Simulation summary

We ran GLLB-SC on wurtzite AlN [P63mc] (sheared by +1.12% between the [11-20] and [1-100] axes) and found that its hole effective mass (harmonic mean over directions) is 0.756 m_e.
We ran DFT-PBEsol on Cd2Zn2SSe3 [P3m1] and found that its hole effective mass (harmonic mean over directions) is 0.267 m_e, its Voigt–Reuss–Hill shear modulus is 20.23 GPa, its aggregate Young's modulus Y (VRH) is 54.51 GPa, its C11 is 85.93 GPa and its C12 is 46.33 GPa.
We ran DFT-PBEsol on MgPb4Se5 [C2/m] and found that its hole effective mass (harmonic mean over directions) is 0.158 m_e, its Voigt–Reuss–Hill shear modulus is 28.39 GPa, its aggregate Young's modulus Y (VRH) is 72.37 GPa, its isotropic Poisson ratio (VRH) is 0.275 and its speed of sound (longitudinal, polycrystalline) is 3.439 km/s.
We ran rev-vdW-DF2 on Li2ScBiTe4 [P2/m] and found that its hole effective mass (harmonic mean over directions) is 0.215 m_e, its Voigt–Reuss–Hill shear modulus is 21.86 GPa, its aggregate Young's modulus Y (VRH) is 54.50 GPa, its isotropic Poisson ratio (VRH) is 0.247 and its speed of sound (longitudinal, polycrystalline) is 3.371 km/s.
When SrCaF4 [P4/mmm] ((001)-plane biaxial strain: -3%, cell clamped out of plane) is calculated with DFT-r2SCAN, the hole effective mass (harmonic mean over directions) is 2.216 m_e, the energy difference ΔE with respect to the unstrained lattice is 17.07 meV/atom and the average in-plane stress (σ_xx + σ_yy)/2 (tensile > 0) is -6.590 GPa.
When MgAu2SiS4 [I-42m] is calculated with N12, the hole effective mass (harmonic mean over directions) is 0.482 m_e.
Measurements on unstrained SiC (6H, P63mc) find a hole mass of 1 m_e. We ran DFT-r2SCAN on 15R-SiC (sheared by +0.75% between the [11-20] and [1-100] axes) and found that its hole effective mass (harmonic mean over directions) is 0.595 m_e, its energy difference ΔE with respect to the unstrained lattice is 0.379 meV/atom and its tangential stress is 1.568 GPa.
We ran DFT-PBEsol on CsCaSb [P4/nmm] and found that its hole effective mass (harmonic mean over directions) is 2.526 m_e, its Voigt–Reuss–Hill shear modulus is 9.56 GPa, its aggregate Young's modulus Y (VRH) is 24.50 GPa, its C11 is 37.92 GPa and its C12 is 6.30 GPa.